r2SCAN+rVV10 run on (211) cubic Ta4W3Sn surface [Im-3m] finished: work function = 4.3 eV
HISS run on Y2PtIn [P4/mmm], (110) surface, 10.0 Å film finished: work function = 3.4 eV
DFT-PBEsol run on D022 NbAl3 [I4/mmm], (100) surface, 5.7 Å film finished: work function = 4.5 eV
DFT (r2SCAN) run on (312) monoclinic Fe5Ni7 surface [C2/m] finished: work function = 5.0 eV
DFT (r2SCAN) run on BaSrNi4Ge2 [P-6m2], (10-10) surface, ending in BaNi2 over SrNi2 finished: work function = 2.7 eV
DFT (r2SCAN) run on (100) tetragonal Ni3Pt5 surface [P4/mmm], top layer Ni2Pt2, then NiPt3 finished: work function = 4.7 eV
DFT (r2SCAN) run on (001) orthorhombic Sc3P2 surface [Pnma], top layer P, then Sc finished: work function = 3.2 eV
DFT (r2SCAN) run on Ti2VIr [Ama2], (011) surface, ending in Ti2Ir over V finished: work function = 4.3 eV
DFT (r2SCAN) run on (103) tetragonal GdCu2Si2 surface [I4/mmm], top layer Cu, then Si finished: work function = 4.1 eV
DFT (r2SCAN) run on (111) orthorhombic YZnGa2 surface [Cmcm] finished: work function = 3.9 eV
DFT (r2SCAN) run on (10-17) rhombohedral LaGdO2 surface [R-3m] finished: work function = 2.6 eV
DFT (r2SCAN) run on Sc2Rh5ZnB2 [P4/mbm], (210) surface, ending in Sc over Rh2Zn (out of Rh3Zn) and Sc finished: work function = 4.1 eV